Computed values

| Formula | Space group | Functional | Result | experiment |
|---|---|---|---|---|
| orthorhombic TiNbAs | Pmmn | r2SCAN | hull distance 63 meV/atom; cohesive energy of the solid 5.41 eV atom⁻¹; D(E_F) 0.58 per eV per atom; band value of the electronic specific heat coefficient 4.08 mJ/(mol K²); theoretical density 7.13 g/cm³ | - |
| tetragonal La4ZrSn3 | I4/mcm | r2SCAN | hull distance 4 meV/atom; cohesive energy of the solid 4.71 eV atom⁻¹; D(E_F) 0.65 per eV per atom; band value of the electronic specific heat coefficient 12.32 mJ/(mol K²); theoretical density 6.88 g/cm³; spin-orbit-corrected formation energy per atom -0.812 eV atom⁻¹ | - |
| cubic CaIrAs | P213 | r2SCAN | hull distance 34 meV/atom; cohesive energy of the solid 4.88 eV atom⁻¹; D(E_F) 0.20 per eV per atom; band value of the electronic specific heat coefficient 1.41 mJ/(mol K²); theoretical density 7.86 g/cm³; spin-orbit-corrected formation energy per atom -0.836 eV atom⁻¹ | - |
| monoclinic LaYSc2S4 | P2/m | r2SCAN | hull distance 51 meV/atom; cohesive energy of the solid 5.68 eV atom⁻¹; D(E_F) 0.50 per eV per atom; band value of the electronic specific heat coefficient 9.36 mJ/(mol K²); theoretical density 4.54 g/cm³ | - |
| monoclinic ScZrRu | C2/m | r2SCAN | hull distance 92 meV/atom; cohesive energy of the solid 5.75 eV atom⁻¹; D(E_F) 1.04 per eV per atom; band value of the electronic specific heat coefficient 7.35 mJ/(mol K²); theoretical density 6.52 g/cm³ | - |
| MgInSi | P21/m | r2SCAN | hull distance 81 meV/atom; cohesive energy of the solid 2.95 eV atom⁻¹; D(E_F) 0.26 per eV per atom; band value of the electronic specific heat coefficient 1.86 mJ/(mol K²); theoretical density 4.21 g/cm³ | - |
| orthorhombic Ti4VIr3 | Pmmm | r2SCAN | hull distance 42 meV/atom; cohesive energy of the solid 6.39 eV atom⁻¹; D(E_F) 0.52 per eV per atom; band value of the electronic specific heat coefficient 9.92 mJ/(mol K²); theoretical density 11.55 g/cm³; spin-orbit-corrected formation energy per atom -0.794 eV atom⁻¹ | - |
| hexagonal Gd3CoAl3Si2 | P-62m | r2SCAN | hull distance 16 meV/atom; cohesive energy of the solid 4.77 eV atom⁻¹; D(E_F) 0.29 per eV per atom; band value of the electronic specific heat coefficient 6.12 mJ/(mol K²); theoretical density 6.42 g/cm³ | - |
| rhombohedral Ag3Ga2Al6 | R-3m | r2SCAN | hull distance 48 meV/atom; cohesive energy of the solid 3.23 eV atom⁻¹; D(E_F) 0.35 per eV per atom; band value of the electronic specific heat coefficient 9.0 mJ/(mol K²); theoretical density 5.74 g/cm³ | - |
| monoclinic Co2RhTe6 | C2/m | r2SCAN | hull distance 14 meV/atom; cohesive energy of the solid 3.42 eV atom⁻¹; D(E_F) 0.25 per eV per atom; band value of the electronic specific heat coefficient 5.31 mJ/(mol K²); theoretical density 7.98 g/cm³; spin-orbit-corrected formation energy per atom -0.247 eV atom⁻¹ | - |
| hexagonal Y8MnIn3 | P63mc | r2SCAN | hull distance 1 meV/atom; cohesive energy of the solid 4.00 eV atom⁻¹; D(E_F) 0.48 per eV per atom; band value of the electronic specific heat coefficient 13.7 mJ/(mol K²); theoretical density 5.45 g/cm³ | - |
| Ru4Pt3 | I4/mmm | r2SCAN | hull distance 1 meV/atom; cohesive energy of the solid 6.06 eV atom⁻¹; D(E_F) 0.75 per eV per atom; band value of the electronic specific heat coefficient 12.39 mJ/(mol K²); theoretical density 16.45 g/cm³; spin-orbit-corrected formation energy per atom -0.026 eV atom⁻¹ | - |
| Y2IrGa | P21/m | r2SCAN | hull distance 35 meV/atom; cohesive energy of the solid 5.37 eV atom⁻¹; D(E_F) 0.82 per eV per atom; band value of the electronic specific heat coefficient 7.76 mJ/(mol K²); theoretical density 8.10 g/cm³; spin-orbit-corrected formation energy per atom -0.815 eV atom⁻¹ | - |
| tetragonal Y2Rh5Al2Sn | P4/mbm | r2SCAN | hull distance 65 meV/atom; cohesive energy of the solid 5.51 eV atom⁻¹; D(E_F) 0.15 per eV per atom; band value of the electronic specific heat coefficient 3.5 mJ/(mol K²); theoretical density 8.45 g/cm³; spin-orbit-corrected formation energy per atom -0.915 eV atom⁻¹ | - |
| orthorhombic LaCoAl4 | Pmma | r2SCAN | hull distance 0.0 meV/atom; cohesive energy of the solid 4.34 eV atom⁻¹; D(E_F) 0.20 per eV per atom; band value of the electronic specific heat coefficient 2.82 mJ/(mol K²); theoretical density 4.68 g/cm³ | density 4.61 g/cm³ (orthorhombic) |
| rhombohedral Ca2Au3Sn2 | R-3m | r2SCAN | hull distance 8 meV/atom; cohesive energy of the solid 3.69 eV atom⁻¹; D(E_F) 0.32 per eV per atom; band value of the electronic specific heat coefficient 5.25 mJ/(mol K²); theoretical density 9.42 g/cm³; spin-orbit-corrected formation energy per atom -0.702 eV atom⁻¹ | - |
| Ba2Mg3Zn6 | Cmmm | r2SCAN | hull distance 55 meV/atom; cohesive energy of the solid 1.79 eV atom⁻¹; D(E_F) 0.58 per eV per atom; band value of the electronic specific heat coefficient 15.0 mJ/(mol K²); theoretical density 4.43 g/cm³ | - |
| tetragonal Sc2HfAlC | P4/mmm | r2SCAN | hull distance 31 meV/atom; cohesive energy of the solid 5.78 eV atom⁻¹; D(E_F) 0.37 per eV per atom; band value of the electronic specific heat coefficient 4.35 mJ/(mol K²); theoretical density 5.71 g/cm³; spin-orbit-corrected formation energy per atom -0.659 eV atom⁻¹ | - |
| tetragonal CaPd2SnSb | P4/nmm | r2SCAN | hull distance 53 meV/atom; cohesive energy of the solid 3.97 eV atom⁻¹; D(E_F) 0.48 per eV per atom; band value of the electronic specific heat coefficient 5.65 mJ/(mol K²); theoretical density 7.39 g/cm³; spin-orbit-corrected formation energy per atom -0.751 eV atom⁻¹ | - |
| TaNb6W5 | Immm | r2SCAN | hull distance 35 meV/atom; cohesive energy of the solid 7.22 eV atom⁻¹; D(E_F) 0.82 per eV per atom; band value of the electronic specific heat coefficient 23.0 mJ/(mol K²); theoretical density 13.5 g/cm³; spin-orbit-corrected formation energy per atom -0.013 eV atom⁻¹ | - |
| orthorhombic Sr2RhCu2 | Immm | r2SCAN | hull distance 47 meV/atom; cohesive energy of the solid 3.50 eV atom⁻¹; D(E_F) 0.42 per eV per atom; band value of the electronic specific heat coefficient 5.00 mJ/(mol K²); theoretical density 6.10 g/cm³ | - |
| Pd7SnBi2As2 | I4/mmm | r2SCAN | hull distance 34 meV/atom; cohesive energy of the solid 3.89 eV atom⁻¹; D(E_F) 0.29 per eV per atom; band value of the electronic specific heat coefficient 8.3 mJ/(mol K²); theoretical density 9.95 g/cm³; spin-orbit-corrected formation energy per atom -0.352 eV atom⁻¹ | - |
| Ti6CoSb2 | P-62m | r2SCAN | hull distance 15 meV/atom; cohesive energy of the solid 4.67 eV atom⁻¹; D(E_F) 0.58 per eV per atom; band value of the electronic specific heat coefficient 12.24 mJ/(mol K²); theoretical density 6.26 g/cm³; spin-orbit-corrected formation energy per atom -0.456 eV atom⁻¹ | - |
| orthorhombic Ti4Mo3Ni | Pmmm | r2SCAN | hull distance 62 meV/atom; cohesive energy of the solid 5.17 eV atom⁻¹; D(E_F) 1.09 per eV per atom; band value of the electronic specific heat coefficient 20.56 mJ/(mol K²); theoretical density 7.39 g/cm³ | - |